Computed values

orthorhombic Ga2Mg5Y2 (space group Amm2) was studied in r2SCAN, where its cell volume V (Z = 2) equals 413.8 Å³ and its volume per atom equals 22.99 Å³. orthorhombic Os2TcSb6 (space group Pnnm) was studied in r2SCAN, where its conventional cell volume equals 394.4 Å³ and its number of atoms in the cell equals 18. Within r2SCAN+rVV10, monoclinic Te6ICl2 (space group Cm) is found to have a unit cell volume of 1208 Å³, a number of atoms in the cell of 36 and a volume per atom of 33.55 Å³. Within rVV10, tiemannite (HgSe) is found to have a unit cell volume of 249.0 Å³ and a number of atoms in the cell of 8. Within r2SCAN, PbZnS2 (space group I4/mcm) is found to have a unit cell volume (16 atoms) of 336.7 Å³. Sn3GeS4Se4 (space group P3m1) was studied in PET-OMat-S+D3(BJ) (machine-learned potential), where its unit cell volume equals 280.2 Å³ and its number of formula units Z equals 1. orthorhombic AlGaCaSe4 (space group Cmcm) was studied in TM, where its unit-cell volume (28 atoms) equals 728.3 Å³. Within PET-OMAD-S (machine-learned potential), orthorhombic TiWS4 (space group Imma) is found to have a unit cell volume (Z = 4) of 418.6 Å³. rhombohedral MgB2GeO6 (space group R-3) was studied in MACE-MPA-0 (machine-learned potential), where its cell volume V (hexagonal axes) equals 270.5 Å³, its number of atoms in the cell equals 30 and its volume per atom equals 9.016 Å³. Within r2SCAN, tetragonal ZnAuPtPd (space group I4/mmm) is found to have a unit cell volume (16 atoms) of 242.5 Å³ and a volume per atom of 15.15 Å³. Ag6ZnGa (space group Fm-3m) was studied in r2SCAN, where its conventional cell volume (32 atoms) equals 533.8 Å³. Within PET-MAD-S 1.6 (machine-learned potential), trigonal Be2CaP2 (space group P-3m1) is found to have a volume of the conventional unit cell of 80.35 Å³ and a number of formula units Z of 1.